Y2Te3 (Fddd) by HSEsol → magnetic moment 0.00 μB/formula unit
Co4IrNi2 (R3m) by r²SCAN (remark: another spin order may be lower) → magnetic moment 9.48 μB/formula unit
grattarolaite (Fe3O7P) by vdW-DF2 (remark: not the ground state) → magnetic moment 14.63 μB/formula unit
As2BaFe2Hg (P4mm) by r²SCAN → magnetic moment 0.00 μB/formula unit
Hg3Zn3Se2S4 (P-4m2) by r²SCAN → magnetic moment 0.00 μB/formula unit
Fe3NPd (Pm-3m) by PBEsol → magnetic moment 8.04 μB/formula unit
CoNa3O4 (P-1) by r²SCAN → magnetic moment 0.00 μB/formula unit
Fe4NbZr3 (P4/mmm) by r²SCAN → magnetic moment 0.00 μB/formula unit
FeNiPt (P3m1) by optB86b-vdW (remark: another spin order may be lower) → magnetic moment 3.73 μB/formula unit
CoNiPdPt (Imma) by LDA (remark: another spin order may be lower) → magnetic moment 3.41 μB/formula unit
trimanganese diphosphide (Mn3P2) (P-3m1) by r²SCAN → magnetic moment 0.00 μB/formula unit
FeB-type PtY by PBEsol → magnetic moment 0.00 μB/formula unit
O6TcTi2 (Pnnm) by r²SCAN → magnetic moment 0.00 μB/formula unit
MgSe4SiTl2 (P4/nbm) by r2SCAN+rVV10 → magnetic moment 0.00 μB/formula unit
Co4InSc5 (P4/mmm) by LDA → magnetic moment 0.00 μB/formula unit
Fe7H8O18Si3 (P1) by r2SCAN+U+rVV10 (remark: the magnetic order is undecided) → magnetic moment 20.00 μB/formula unit
BaCu6La9N12Sr2 (C2/m) by r²SCAN → magnetic moment 0.00 μB/formula unit
Co4Ga5Mn (P4/mmm) by LDA (remark: other calculations of this phase find no net moment) → magnetic moment 2.29 μB/formula unit
Fe3PdPt2 (P4/mmm) by r²SCAN (remark: another spin order may be lower) → magnetic moment 10.65 μB/formula unit
SmPd3S4 (Pm-3n) by r²SCAN (remark: 4f moments left out) → magnetic moment 0.00 μB/formula unit
Cl5HgTl3 (Fm-3m) by r2SCAN+rVV10 → magnetic moment 0.00 μB/formula unit
rubidium tantalate (RbTaO3) (Amm2) by r2SCANh → magnetic moment 0.00 μB/formula unit
beryllium difluoride (BeF2) (P4_2/mnm) by r2SCAN0 → magnetic moment 0.00 μB/formula unit
CsNbO6Te (Imma) by PBEsol → magnetic moment 0.00 μB/formula unit
NaHg (Fd-3m) by PBE → magnetic moment 0.00 μB/formula unit
thorium oxide selenide (ThOSe) (P4/nmm) by r2SCAN+rVV10 → magnetic moment 0.00 μB/formula unit
BiEu2Na3S6 (C2/m) by r²SCAN (remark: another spin order may be lower) → magnetic moment 12.00 μB/formula unit
Ni5O12Te2 (R3) by r2SCAN+U → magnetic moment 0.00 μB/formula unit
CsNaO3Ti (Cmcm) by r2SCAN+rVV10 → magnetic moment 0.00 μB/formula unit
GeSb (Fm-3m) by r²SCAN → magnetic moment 0.00 μB/formula unit
MgSTeZn (P3m1) by HSE06 → magnetic moment 0.00 μB/formula unit
Y2GaSn (P21/m) by r2SCAN+rVV10 → magnetic moment 0.00 μB/formula unit